Simulation summary

| formula | symmetry | theory | remark | result |
|---|---|---|---|---|
| Y₄SiS₃ | I4/mmm | r2SCAN+rVV10 | - | total magnetic moment 0.00 μB per formula unit |
| HgZn₂Se₃ | Cc | r²SCAN | - | net moment 0.00 μB/formula unit |
| MgGa₂SnO₆ | R3 | HSE06 | - | total spin moment 0.00 μB/formula unit |
| Fe₂Te₃O₁₂ | P2₁/c | PBEsol | not the ground state | total moment μ_tot 10.00 μB per formula unit |
| NiCoF6 | R-3 | r2SCAN+U | - | total magnetic moment per formula unit 3.00 μB |
| PbSnGe₂Te₄ | Cm | r2SCAN+rVV10 | - | total magnetic moment per formula unit 0.00 μB |
| MnAl3Ge | P1 | r²SCAN | the magnetic order is undecided | magnetic moment per formula unit 0.71 μB |
| Sc₃Cu₂Hg₄ | P6̄ | r²SCAN | - | total magnetic moment per formula unit 0.00 μB |
| BiTe | P-3m1 | r2SCAN+rVV10 | - | net magnetic moment 0.00 μB per formula unit |
| Ag₂ScCl₇ | C2/m | r2SCAN+rVV10 | - | total spin moment 0.00 μB per formula unit |
| VO | Pmmn | r²SCAN | - | total magnetic moment 0.00 μB/formula unit |
| K2BaCd3 | P63/mmc | r²SCAN | - | total spin moment 0.00 μB per formula unit |
| Na₆PbO₅ | I4mm | r²SCAN | - | magnetic moment 0.00 μB/formula unit |
| B2 CoFe | Pm3̄m | WC | - | total spin moment per formula unit 4.58 μB |
| GdTa₃O₉ | P2₁/m | r²SCAN | - | magnetic moment 0.00 μB per formula unit |
| Ag₃Mn₂FeO₆ | P3̄m1 | r²SCAN | - | magnetic moment 0.00 μB/formula unit |
| Sr₃N₈ | P4/mmm | r2SCAN+rVV10 | - | magnetic moment 0.00 μB per formula unit |
| CsMnP | P4/nmm | r2SCAN+rVV10 | - | total magnetic moment 0.00 μB/formula unit |
| Ag₂MnTeO₆ | R3 | LAK | - | magnetic moment per formula unit 3.0 μB |
| FeAl | Imma | HSE06 | doubtful: it relaxed to a cell whose proportions differ from the given one's by over 8%; other calculations of this phase find no net moment | net magnetic moment 2.53 μB per formula unit |
| LaRh | Fm3̄m | PBE | - | magnetic moment 0.00 μB per formula unit |
| Na3Ni2O4I | P21/m | r²SCAN | the magnetic order is undecided | total magnetic moment 2.0 μB/formula unit |
| Re₂Os₄Ir | P6₃/mmc | r²SCAN | - | net magnetic moment 0.00 μB/formula unit |
| RbRaYWO₆ | F4̄3m | r²SCAN | - | total spin moment 0.00 μB/formula unit |
| Co₂Rh₄Be₃Al₂ | I4/mmm | PBEsol | - | total magnetic moment 0.00 μB/formula unit |
| FeAu | Pm3̄m | LDA | not the ground state | total magnetization per formula unit 2.91 Bohr magnetons |
| CrO(PO₄) | Pnma | r2SCAN+U+rVV10 | - | net magnetic moment 0.00 μB/formula unit |
| Bi₂CdO₄ | P4₂/mbc | r²SCAN | - | magnetic moment 0.00 μB/formula unit |
| Ti₂Rh | I4/mmm | r²SCAN | - | total spin moment 0.00 μB/formula unit |
| ReOs | P6̄m2 | PBE | - | total spin moment 0.00 μB/formula unit |
| KMnHf₂F₁₁ | P1̄ | r²SCAN | another spin order may be lower | net moment per formula unit 5.00 μB |
| Ac₂HfTiO₆ | P2₁/c | r²SCAN | - | total spin moment 0.00 μB/formula unit |